Computed values

rhombohedral BiO₃Tl [R3c] was studied in HSE06, where its calculated bandgap energy equals 2.71 eV.
the monoclinic AgSbTe(102̄) surface [P2₁/c] was studied in r2SCAN+rVV10, where its surface energy per unit area equals 0.37 J/m^2.
Ca4SnBi4 [Cmce] was studied in r²SCAN, where its ρ equals 6.39 g cm⁻³, its energy relative to competing phases equals 66 meV atom⁻¹, its crystal binding energy relative to isolated atoms equals 3.07 eV/atom and its DOS(EF) equals 0.20 per eV per atom.
Holes in the valence band of orthorhombic HfO₄Sn [Cmmm] was studied in r2SCAN + SOC, where its S at carrier concentration 1e+18 cm⁻³ and T = 900 K equals 723 uV/K, its S at carrier concentration 1e+19 cm⁻³ and T = 900 K equals 525 uV/K, its S at carrier concentration 1e+20 cm⁻³ and T = 900 K equals 329 uV/K and its S at carrier concentration 1e+21 cm⁻³ and T = 900 K equals 155 uV/K.